DFT results

In4Sb2Se9 [P-3c1] / AMSET without the carriers' screening of phonons (r²SCAN's bands fitted to HSE06's, with spin-orbit coupling) / n-type carrier mobility at 300 K computed with AMSET: 253 cm²/(V s) / AMSET power factor at 300 K and optimal electron doping: 3.2 μW/(cm K²) / thermoelectric power from AMSET for 10¹⁹ electrons/cm³ at 300 K: -99 μV K⁻¹ / zT_max (n-type, 300 K, assumed κ_lat): 0.09 / AMSET-calculated n-type mobility at 300 K along the axis with the second-highest mobility: 257 cm²/(V s) / polar optical phonon scattering rate of electrons in the pure crystal at 300 K: 41.9 per ps